DFT results

With PBE+D3(BJ), we obtain for KCuH3 in I4/mcm a conventional cell volume (Z = 4) of 222.9 Å³.
Calculations on Ga2Te in R-3m with r2SCAN+rVV10 yield a volume of the conventional unit cell (hexagonal axes, Z = 30) of 2590 Å³ and a volume per atom of 28.78 Å³.
With GGA-PBE, we obtain for monoclinic As1 Ga3 In3 P1 Sb4 in Cm a unit-cell volume of 726.0 Å³ and a number of atoms in the cell of 24.
Calculations on orthorhombic DyNiO3 (dysprosium nickel oxide) in Pnma with PBE+U yield a unit cell volume (20 atoms) of 218.8 Å³.
With GGA-PBEsol, we obtain for tetragonal intermetallic FeNi4Pt4 in I4/mmm a cell volume V (18 atoms) of 228.1 Å³ and a volume per atom of 12.67 Å³.
With rev-vdW-DF2, we obtain for CsRbSrCaAs2 in Pmm2 a conventional cell volume of 232.3 Å³, a number of formula units Z of 1 and a volume per atom of 38.72 Å³.
With r²SCAN, we obtain for LaAuO2 in R-3m a unit cell volume (hexagonal axes, Z = 3) of 232.7 Å³.
With vdW-DF2, we obtain for Ni2Mo3O8 in P63mc a unit cell volume of 305.2 Å³ and a number of atoms in the cell of 26.
Calculations on trigonal ScAl2N3 (scandium aluminum nitride) in P3m1 with r²SCAN yield a conventional cell volume of 389.2 Å³ and a number of atoms in the cell of 36.
Calculations on MoSi2C3 in P3m1 with GGA-PBEsol yield a volume of the conventional unit cell of 66.51 Å³ and a number of formula units Z of 1.
Calculations on orthorhombic intermetallic Ru2CoNiAl4 in Immm with vdW-DF2 yield a unit-cell volume of 427.4 Å³ and a number of atoms in the cell of 32.
With HSE06, we obtain for hexagonal BaZnGe (barium zinc germanide) in P63/mmc a volume of the conventional unit cell (Z = 2) of 167.8 Å³ and a volume per atom of 27.97 Å³.
With BLYP+D3(BJ), we obtain for orthorhombic Mg5HgO6 (magnesium mercury oxide) in Amm2 a conventional cell volume of 294.5 Å³ and a number of atoms in the cell of 24.
With PET-OMat-S (machine-learned potential), we obtain for B2 CoGa a unit-cell volume of 23.96 Å³, a number of formula units Z of 1 and a volume per atom of 11.98 Å³.
With PET-OMAD-S (machine-learned potential), we obtain for rhombohedral Pb2 Se1 Te1 in R-3m a volume of the conventional unit cell (hexagonal axes) of 370.3 Å³, a number of formula units Z of 3 and a volume per atom of 30.86 Å³.
With GGA-PBEsol, we obtain for rhombohedral Hf1 I2 Se1 in R3m (remark: doubtful: it relaxed to a cell whose proportions differ from the given one's by over 8%) a unit-cell volume (hexagonal axes) of 390.2 Å³ and a number of formula units Z of 3.
Calculations on trigonal intermetallic TaCo3Ga2 in P-3m1 with r²SCAN yield a unit cell volume of 74.94 Å³ and a number of atoms in the cell of 6.
With GGA-PBEsol, we obtain for Hf2VCN2 in P3m1 a unit cell volume of 64.06 Å³ and a number of formula units Z of 1.
With HSE06, we obtain for orthorhombic intermetallic Mo2Au in Fmmm a volume of the unit cell (12 atoms) of 192.1 Å³.
Calculations on tetragonal LiBa4Ga5Se12 (lithium barium gallium selenide) in P-421c with optB88-vdW yield a unit cell volume of 1239 Å³, a number of atoms in the cell of 44 and a volume per atom of 28.16 Å³.
Calculations on Sr5CaHfO8 in Immm with GGA-PBEsol yield a volume of the unit cell (30 atoms) of 498.0 Å³.
Calculations on CsPb2F5 in I4/mmm with rev-vdW-DF2 yield a volume of the unit cell (Z = 2) of 312.9 Å³.
With GGA-PBEsol, we obtain for SnSi5 in Imm2 a cell volume V of 264.9 Å³ and a number of formula units Z of 2.
With GGA-PBEsol, we obtain for CdHgSe2 in R3m a conventional cell volume (hexagonal axes) of 342.4 Å³ and a number of atoms in the cell of 12.